Computed values

r2SCAN run on nepheline (KNa3Al4Si4O16) finished: rate of change of the band gap with pressure = 92.6 meV/GPa, calculated ∂E_g/∂(ln V) = -4.66 eV, calculated logarithmic volume derivative of the minimum direct bandgap = -5.05 eV, hydrostatic bulk modulus = 50.3 GPa [experimental value: bulk modulus = 48.9 GPa (nepheline, 298 K, adiabatic)]